## RbBe(BF4)F2 (space group Pm, no. 6)
r2SCAN results
cell volume (Z = 1): 151.7 Å³

## wurtzite MgSe (space group P63mc)
vdW-DF-cx results
cell volume V: 105.7 Å³
number of atoms in the cell: 4
volume per atom: 26.41 Å³

## intermetallic Pt6AuZn (space group P4/mmm, no. 123)
r2SCAN results
volume of the conventional unit cell: 122.2 Å³
number of atoms in the cell: 8
volume per atom: 15.28 Å³

## Ca2N2(CN2) (space group C2/m, no. 12)
r2SCAN results
unit-cell volume: 191.9 Å³
number of formula units Z: 2

## intermetallic FePtPdNi (space group Pmmm, no. 47)
vdW-DF-cx results
volume of the unit cell: 52.76 Å³
number of atoms in the cell: 4

## ordered Hf0.5Ti0.5Au (space group P4mm, no. 99)
r2SCAN results
volume of the unit cell (4 atoms): 72.40 Å³

## iron cobalt sulfide Fe3CoS4 (space group I-42m, no. 121)
HSE06+D3(BJ) results
unit cell volume (16 atoms): 233.4 Å³

## ordered Cd0.5Mg0.5Se (space group P4/mmm, no. 123)
SevenNet-l3i5 (machine-learned potential) results
conventional cell volume (4 atoms): 90.16 Å³

## Cd2Zn8Se3S5Te2 (space group C2)
PBEsol results
cell volume: 913.3 Å³
number of formula units Z: 2
volume per atom: 22.83 Å³

## Si3Ge2Sn (space group P3m1, no. 156)
PET-OMat-S (machine-learned potential) results
conventional cell volume (6 atoms): 142.6 Å³
volume per atom: 23.77 Å³

## intermetallic Ti3Ta13Hg4 (space group Pmm2, no. 25)
PBEsol results
cell volume (Z = 1): 358.8 Å³

## CaMnGe2O7 (space group C2, no. 5)
r²SCAN+U results
volume of the conventional unit cell: 259.6 Å³
number of atoms in the cell: 22

## AlVO4 (space group C2/m)
WC results
conventional cell volume: 256.7 Å³
number of atoms in the cell: 24

## hafnium zirconium vanadium silicide HfZrV2Si4 (space group Pm, no. 6)
LDA results
volume of the conventional unit cell (8 atoms): 116.7 Å³

## fcc aluminum
PBE+rVV10L results
unit cell volume (4 atoms): 65.43 Å³

## ZrAg2In (space group P2/m)
PET-OMat-S (machine-learned potential) results
volume of the conventional unit cell: 82.28 Å³
number of formula units Z: 1

## FeB-type hafnium monosilicide
r2SCAN results
volume of the unit cell: 135.3 Å³
number of formula units Z: 4

## Sc4Y2O9 (space group R3)
MACE-MPA-0 (machine-learned potential) results
volume of the unit cell (hexagonal axes): 552.1 Å³
number of formula units Z: 3

## Sc2Cu3In2 (space group R-3m)
PBEsol results
volume of the unit cell (hexagonal axes): 375.2 Å³
number of formula units Z: 3

## intermetallic Pd2Ga (space group I4/mcm, no. 140)
PBEsol results
cell volume: 177.5 Å³
number of atoms in the cell: 12

## Cu4S2SeTe (space group R3m, no. 160)
PBEsol results
volume of the unit cell (hexagonal axes): 470.4 Å³
number of formula units Z: 3
volume per atom: 19.60 Å³

## potassium manganese nitride KMn2N2 (space group I4/mmm, no. 139)
r2SCAN results
volume of the conventional unit cell: 151.3 Å³
number of atoms in the cell: 10

## LiSc(CN2)2 (space group P2/m)
r²SCAN+rVV10 results
cell volume (8 atoms): 89.12 Å³
volume per atom: 11.14 Å³

## Li2MgB2F2 (space group R3m, no. 160)
PBE results
volume of the unit cell (hexagonal axes, Z = 3): 207.1 Å³